First-principles data

K2NaCaBr5 (Cmc21); r2SCAN+rVV10; V_zz(Na): -1.01 ×10²¹ V/m²; Na-site field-gradient asymmetry parameter: 0.82; modulus of the sodium nuclear quadrupole coupling e²Qq/h: 2.54 MHz; highest pure quadrupole resonance frequency of sodium: 1.41 MHz; V_zz(Ca): 1.18 ×10²¹ V/m²; Ca-site field-gradient asymmetry parameter: 0.92
Cd3PI2Br (Pm); r2SCAN+rVV10; V_zz(P): 1.14 ×10²¹ V/m²; P-site field-gradient asymmetry parameter: 0.35; V_zz(Br): -17.5 ×10²¹ V/m²; Br-site field-gradient asymmetry parameter: 0.11; modulus of the bromine nuclear quadrupole coupling e²Qq/h: 131 MHz; highest pure quadrupole resonance frequency of bromine: 65.6 MHz
Ca2RhAg (P4/mmm); r²SCAN; V_zz(Ag): -0.21 ×10²¹ V/m²; Ag-site field-gradient asymmetry parameter: 0.00
Ag2NbV2S6 (P-1); r²SCAN; V_zz(Ag): 11.8 ×10²¹ V/m²; Ag-site field-gradient asymmetry parameter: 0.99; V_zz(Nb): -4.23 ×10²¹ V/m²; Nb-site field-gradient asymmetry parameter: 0.27; modulus of the niobium nuclear quadrupole coupling e²Qq/h: 32.7 MHz; highest pure quadrupole resonance frequency of niobium: 5.42 MHz
Ba4Rh3NbO12 (R-3m); r²SCAN; V_zz(Nb): 2.22 ×10²¹ V/m²; Nb-site field-gradient asymmetry parameter: 0.00; modulus of the niobium nuclear quadrupole coupling e²Qq/h: 17.2 MHz; highest pure quadrupole resonance frequency of niobium: 2.87 MHz
CsAlGeO4 (Imm2); r²SCAN; V_zz(Al): -1.50 ×10²¹ V/m²; Al-site field-gradient asymmetry parameter: 0.02; modulus of the aluminum nuclear quadrupole coupling e²Qq/h: 5.31 MHz; highest pure quadrupole resonance frequency of aluminum: 1.59 MHz; V_zz(Ge): 5.38 ×10²¹ V/m²; Ge-site field-gradient asymmetry parameter: 0.05
Fr2LiInSb2 (Ibam); r2SCAN+rVV10; V_zz(In): 2.08 ×10²¹ V/m²; In-site field-gradient asymmetry parameter: 0.41; modulus of the indium nuclear quadrupole coupling e²Qq/h: 38.8 MHz; highest pure quadrupole resonance frequency of indium: 6.37 MHz; V_zz(Sb): -20.9 ×10²¹ V/m²; Sb-site field-gradient asymmetry parameter: 0.04
Ba4Ag2N (I4/mmm); r²SCAN; V_zz(Ag): 3.34 ×10²¹ V/m²; Ag-site field-gradient asymmetry parameter: 0.00; V_zz(N): 0.88 ×10²¹ V/m²; N-site field-gradient asymmetry parameter: 0.00; modulus of the nitrogen nuclear quadrupole coupling e²Qq/h: 0.437 MHz; highest pure quadrupole resonance frequency of nitrogen: 0.328 MHz
TlHoSe2 (R-3m); r2SCAN+rVV10; V_zz(Tl): -6.48 ×10²¹ V/m²; Tl-site field-gradient asymmetry parameter: 0.00; V_zz(Se): 2.65 ×10²¹ V/m²; Se-site field-gradient asymmetry parameter: 0.00
Pd7InBi2 (I4/mmm); r²SCAN; V_zz(In): -1.94 ×10²¹ V/m²; In-site field-gradient asymmetry parameter: 0.00; modulus of the indium nuclear quadrupole coupling e²Qq/h: 36.2 MHz; highest pure quadrupole resonance frequency of indium: 6.03 MHz; V_zz(Bi): -28.5 ×10²¹ V/m²; Bi-site field-gradient asymmetry parameter: 0.00
Sr3Cu2In4 (C2/m); r²SCAN; V_zz(Cu): 5.91 ×10²¹ V/m²; Cu-site field-gradient asymmetry parameter: 0.03; modulus of the copper nuclear quadrupole coupling e²Qq/h: 31.4 MHz; highest pure quadrupole resonance frequency of copper: 15.7 MHz
HfNi5P2 (Immm); r²SCAN; V_zz(Hf): 8.12 ×10²¹ V/m²; Hf-site field-gradient asymmetry parameter: 0.61; modulus of the hafnium nuclear quadrupole coupling e²Qq/h: 662 MHz; highest pure quadrupole resonance frequency of hafnium: 136 MHz; V_zz(P): 1.94 ×10²¹ V/m²; P-site field-gradient asymmetry parameter: 0.39
Rb3Tl2US6 (C2/m); r2SCAN+rVV10; V_zz(Tl): -3.24 ×10²¹ V/m²; Tl-site field-gradient asymmetry parameter: 0.68
Ba3Y2WO9 (Immm); r²SCAN; V_zz(W): 5.08 ×10²¹ V/m²; W-site field-gradient asymmetry parameter: 0.70
SrRuRhAs2 (I-4m2); r²SCAN; V_zz(Sr): -3.40 ×10²¹ V/m²; Sr-site field-gradient asymmetry parameter: 0.00; modulus of the strontium nuclear quadrupole coupling e²Qq/h: 25.0 MHz; highest pure quadrupole resonance frequency of strontium: 4.17 MHz; V_zz(Ru): 0.51 ×10²¹ V/m²; Ru-site field-gradient asymmetry parameter: 0.00
La6Bi2Sb3Se (C2/m); r2SCAN+rVV10; V_zz(Bi): 2.02 ×10²¹ V/m²; Bi-site field-gradient asymmetry parameter: 0.17; modulus of the bismuth nuclear quadrupole coupling e²Qq/h: 20.7 MHz; highest pure quadrupole resonance frequency of bismuth: 3.43 MHz; V_zz(Se): 1.80 ×10²¹ V/m²; Se-site field-gradient asymmetry parameter: 0.88
orthorhombic Sc2W3O12; r²SCAN; V_zz(Sc): 0.46 ×10²¹ V/m²; Sc-site field-gradient asymmetry parameter: 0.31; modulus of the scandium nuclear quadrupole coupling e²Qq/h: 2.45 MHz; highest pure quadrupole resonance frequency of scandium: 0.519 MHz
CeMgSbN (P4/nmm); r²SCAN; V_zz(Mg): -0.019 ×10²¹ V/m²; Mg-site field-gradient asymmetry parameter: 0.00; modulus of the magnesium nuclear quadrupole coupling e²Qq/h: 0.093 MHz; highest pure quadrupole resonance frequency of magnesium: 0.028 MHz; V_zz(Sb): 7.15 ×10²¹ V/m²; Sb-site field-gradient asymmetry parameter: 0.00
YGa2Sn (P4/mmm); r²SCAN; V_zz(Sn): 16.1 ×10²¹ V/m²; Sn-site field-gradient asymmetry parameter: 0.00
TlVO2(TeO3) (Pna21); r²SCAN; V_zz(Tl): -8.46 ×10²¹ V/m²; Tl-site field-gradient asymmetry parameter: 0.87; V_zz(V): -4.74 ×10²¹ V/m²; V-site field-gradient asymmetry parameter: 0.24; modulus of the vanadium nuclear quadrupole coupling e²Qq/h: 5.96 MHz; highest pure quadrupole resonance frequency of vanadium: 1.27 MHz
Rh2IrCu (P4/mmm); r²SCAN; V_zz(Rh): 1.71 ×10²¹ V/m²; Rh-site field-gradient asymmetry parameter: 0.00; V_zz(Cu): 0.82 ×10²¹ V/m²; Cu-site field-gradient asymmetry parameter: 0.00; modulus of the copper nuclear quadrupole coupling e²Qq/h: 4.36 MHz; highest pure quadrupole resonance frequency of copper: 2.18 MHz
NaHgBrF2 (P21/m); r2SCAN+rVV10; V_zz(Na): 1.60 ×10²¹ V/m²; Na-site field-gradient asymmetry parameter: 0.73; modulus of the sodium nuclear quadrupole coupling e²Qq/h: 4.03 MHz; highest pure quadrupole resonance frequency of sodium: 2.19 MHz; V_zz(Br): 38.7 ×10²¹ V/m²; Br-site field-gradient asymmetry parameter: 0.08
inverse perovskite Ca3PbO; r²SCAN; V_zz(Ca): -3.04 ×10²¹ V/m²; Ca-site field-gradient asymmetry parameter: 0.00; modulus of the calcium nuclear quadrupole coupling e²Qq/h: 3.00 MHz; highest pure quadrupole resonance frequency of calcium: 0.642 MHz; V_zz(Pb): 0.00 ×10²¹ V/m²; V_zz(O): 0.00 ×10²¹ V/m²
NaSn2(AsO4)3 (R-3c); r²SCAN; V_zz(As): 2.08 ×10²¹ V/m²; As-site field-gradient asymmetry parameter: 0.32; modulus of the arsenic nuclear quadrupole coupling e²Qq/h: 15.7 MHz; highest pure quadrupole resonance frequency of arsenic: 7.97 MHz